{"formula": "InIr2Ti2", "sg": "P4/mbm", "xc": "r2SCAN", "magnitude of the In quadrupole coupling constant [MHz]": 146, "highest-frequency In NQR line [MHz]": 24.3}
{"formula": "silver subfluoride (Ag2F)", "case": "Si in dilute solid solution", "xc": "r2SCAN", "remark": "it replaces Ag", "E_sol at the solubility limit [eV]": 6.12, "solute misfit volume [Å³ per solute atom]": 13.2}
{"formula": "NiRuY2", "sg": "Fm-3m", "xc": "r2SCAN", "average Bader volume per Y atom [Å3]": 15.0, "average Bader volume per Ni atom [Å3]": 20.7, "average Bader volume per Ru atom [Å3]": 27.2}
{"formula": "Pb3S2Se4Sn3", "sg": "P-3m1", "case": "ε = +2.25% along [1-100], all other strain components zero", "xc": "r2SCAN", "energy difference ΔE with respect to the unstrained lattice [meV/atom]": 3.860, "applied uniaxial stress (σ > 0 for tension) [GPa]": 1.953}